Simulation summary

According to r2SCAN with HSE06 band edges, a C dopant on an O site in monoclinic MgSO4·H2O (C2/c) (Wyckoff site 8f, x = 0.03, y = 0.3, z = 0.1, optimal growth conditions for forming this defect) has a formation energy (charge +1, Fermi level at VBM) of 2.27 eV, a formation energy (charge 0, Fermi level at VBM) of 5.20 eV, a formation energy (charge -1, Fermi level at VBM) of 8.96 eV and a formation energy (charge -2, Fermi level at VBM) of 14.41 eV.
According to r2SCAN+rVV10, La2RhTe (P21/m) has an electric field gradient (EFG) Vzz at rhodium nuclei of -13.9 ×10²¹ V/m², a quadrupole asymmetry parameter for rhodium of 0.06, an electric field gradient (EFG) Vzz at tellurium nuclei of 3.59 ×10²¹ V/m² and a quadrupole asymmetry parameter for tellurium of 0.80.
According to r2SCAN+rVV10, BaSrAsCl (R3m) has an electron effective mass mn* (density of states) of 1.1 m_e, an effective density of states for electrons at T = 300 K of 3e+19 per cm³, an energy distance from the lowest conduction band to the next of 2.06 eV, a hole effective mass mp* of 3.1 m_e, an effective hole mass for density of states calculations of 7.0 m_e and a VB effective density of states at 300 K of 4.7e+20 per cm³.
According to r²SCAN, ScIr2Ga2 (P4/mbm) has an absolute local spin moment on Sc including SOC of 0.18 Bohr magnetons and a total spin magnetic moment with spin-orbit coupling of 0.20 μB per formula unit.
At the r2SCAN+rVV10 level, NiAl(110) on CaO(110) (rock salt structure) (remark: this method failed a lab check: a work of adhesion's change between two substrates) shows a work of separation of 1.62 J/m^2, a work of adhesion (capped at twice the metal surface energy) of 1.62 J/m^2 and an equilibrium contact angle of 101 degrees.
According to r²SCAN, Gd2RuPt (P4/mmm) has a DOS at the Fermi level of 0.24 per eV per atom.
According to PBE+U, monoclinic CoV3ScO8 (Cc) has a largest on-site spin moment of 2.680 Bohr magnetons.
According to MACE-MPA-0 (machine-learned potential), Ti2TaPd (P4/mmm) has a softest optical mode frequency at q = 0 (negative if unstable) of 118.8 cm^-1.